Computed values

r²SCAN+rVV10 run on Rb2PtSn3 [P-62m] finished: net magnetic moment = 0.0 μB/atom